Calculated properties

| Compound | Symmetry | System | Functional | Mean tensile surface stress (τ$_{11}$ + τ$_{22}$)/2 [N/m] |
|---|---|---|---|---|
| CaNiPt | Imma | (101) surface, a half layer of Ni termination above Ca | r2SCAN | 2.5 |
| AgPdF$_{6}$ | P$\bar{1}$ | (01$\bar{1}$) surface, F termination above F and F | r2SCAN | 1.3 |
| Sr$_{6}$Pd$_{2}$Au | P$\bar{3}$1m | (10$\bar{1}$0) surface, a half layer of Sr$_{2}$Au termination above Sr$_{2}$Pd | r2SCAN | 0.1 |
| In$_{2}$AsP | I$\bar{4}$2d | (001) surface, a half layer of In termination above AsP | r²SCAN+rVV10 | 0.3 |